crystal	symmetry	case	functional	remark	result	experimental value
chromium difluoride	P2$_{1}$/c	-	r2SCAN+U	-	mean phonon frequency (Cr) 236 cm-1; mean phonon frequency (F) 283 cm-1	-
SmDy2ErN4	P2/m	-	r²SCAN	4f levels left out	energy above hull 17 meV/atom; density 9.78 g/cm³	-
strontium molybdate	P2$_{1}$/c	-	r2SCAN+U	-	shear modulus 21 GPa; Young's modulus 55 GPa	SrMoO4 (I41/a): shear modulus 33 GPa, Young's modulus 87 GPa
CuMgGe2O6	C2/c	-	r²SCAN	elastically unstable	elastic constant (C44) 69.4 GPa; elastic constant (C55) 71.4 GPa; elastic constant (C66) 6.9 GPa; elastic constant (C15) 28.9 GPa; elastic constant (C25) 25.5 GPa; elastic constant (C35) 11.2 GPa	-
Zr6Zn23	Fm-3m	-	r²SCAN	-	formation energy -0.3 eV per atom	-
In3GaNAs3	R3m	-	r²SCAN	-	lattice constant a 4.078 Å; lattice constant c 40.26 Å; density 5.610 g/cm³; mean distance to the nearest neighbour 2.432 Å; shortest distance from In to its first shell of neighbours 2.151 Å; longest distance from In to its first shell of neighbours 2.620 Å	-
Ga0.378Al0.622Sb	F-43m	random alloy	HSE06	-	computed band gap 1.5 eV	-
Ti2Mo2S5Se3	P3m1	-	HSE06+D3(BJ)	-	density of states within about 0.4 eV of the Fermi level 0.118 states/eV per atom	-
Y$_{2}$PdSb$_{2}$	P6$_{3}$mc	-	r2SCAN+rVV10	-	sunlight absorbed by an opaque piece 53 %; daylight through a 10 nm film 29 %; width of hyperbolic range 0.00 eV; mean interband ε2 from 800 to 2500 nm 13	-
In$_{3}$AsS$_{3}$	Cm	-	rMS-RPBEl	-	hole mass (harmonic mean over directions) 0.650 m_e	-
PbFe$_{2}$PaO$_{8}$	I-4m2	-	r2SCAN+U	-	field gradient Vzz (Pb) 30.1 ×10²¹ V/m²; field gradient's asymmetry (Pb) 0.00	-
Zn(NO3)2	Pa-3	(111) surface	r²SCAN	-	surface ionization energy 8.1 eV	-
LaAlSeS	Pm	-	HSE06	without LO-TO splitting	highest zone-center phonon 331 cm⁻¹	-
Ag2Sb2S5	P-1	-	r²SCAN	-	mean Bader charge (Ag) 0.45 e; mean Bader charge (Sb) 1.24 e; mean Bader charge (S) -0.68 e	-
Ta$_{4}$MoFe(103) slab	P4/mmm	-	r²SCAN	-	surface energy 2.7 J/m²	-
P4/mbm V3B2(100) on Fm-3m BaSe(100)	-	-	r2SCAN+rVV10	-	shortest distance across 2.46 Å; interface dipole 1.32 eV	-